Calculated properties

## Sc4O (Pm-3m)
DFT (r2SCAN) results
unit-cell volume: 94.43 Å³
number of formula units Z: 1
volume per atom: 18.89 Å³

## Cs1 F1 H2 K1 Na1 (I4mm)
DFT (r2SCAN) results
unit-cell volume: 271.3 Å³
number of formula units Z: 2